Simulation summary

According to DFT (r2SCAN), the point defect Vac_{Y} in a-Y40O60 (site-averaged) (remark: the same calculation in HSE06 failed its lab check; a learned potential made the glass) has a (2-/-) level relative to the valence band maximum of 0.98 eV, a (3-/2-) level relative to the valence band maximum of 0.92 eV and a (3-/-) level relative to the valence band maximum of 0.95 eV. According to hybrid DFT (HSE06), the point defect Zr_{Sc} in ScCuSrSe2S (Cmcm, orthorhombic) (remark: further charges may be stable) has a (0/+) level relative to the valence band maximum of 1.35 eV and a (0/+) level's depth below the conduction band minimum of 0.27 eV.